formula & symmetry & case & method & surface electron affinity (EA) [eV] \\
\hline
AlIn$_2$As$_2$Sb(100) surface & I$\bar{4}$m2, #119 & t$_{film}$ = 6.5 Å & HSE & 4.50 \\
MgCaBaF$_6$(10$\bar{1}$0) surface & P$\bar{3}$1c, #163 & top layer Mg (out of CaMg), then 2 F, 2 F, Ca (out of CaMg) and 2 F, from the bulk band edges & HSE & 0.95 \\
Al$_2$Ga$_3$InP$_6$(100) surface & C2, #5 & t$_{film}$ = 17.6 Å & r2SCAN+D3(BJ)-ATM & 4.27 \\
Sr3MoO6 & P21/c & (010) surface, ending in O over O and SrO, from the bulk band edges & r²SCAN & 3.28 \\
SrAs$_2$O$_6$(10$\bar{1}$1) surface & P6$_3$/mcm, #193 & t$_{film}$ = 5.9 Å & GGA-PBEsol & 4.04 \\
potassium hydrosulfide(11$\bar{2}$0) surface & R3m, #160 & t$_{film}$ = 4.9 Å & mBEEF & 1.69 \\
In$_7$Se$_{10}$(11$\bar{2}$0) surface & R32, #155 & top layer Se, then 2 Se, from the bulk band edges & r2SCAN+rVV10 & 4.49 \\
MnGe$_2$F$_6$(011) surface & P2$_1$/c, #14 & top layer half a plane of F, then Ge, half a plane of F and GeF, from the bulk band edges & HSE & 2.07 \\